First-principles data

Sn2VBr6 [P2_1/c] was studied in r2SCAN+U+rVV10, where its effective hole mass along a direction tilted 5° from the normal to the a–b plane equals 7.3 mₑ, its mh* along b equals 8.0 mₑ and its effective mass of holes at 5° to the a-axis equals 12 mₑ.

InNpCl5 [C2/c] was studied in r2SCAN+rVV10, where its effective hole mass along a direction tilted 10° from the normal to the a–b plane equals 2.5 mₑ, its mh* along b equals 2.8 mₑ and its effective mass of holes at 10° to the a-axis equals 8.7 mₑ.

Within r2SCAN meta-GGA, Cs3SrHg2F9 [P-3m1] is found to have a basal-plane hole effective mass of 2.1 mₑ and a hole eff. mass (c direction) of 2.3 mₑ.

TlBaMnCl5 [C2/c] was studied in r2SCAN+U+rVV10, where its hole effective mass along a equals 1.7 mₑ and its mh* along b equals 49 mₑ.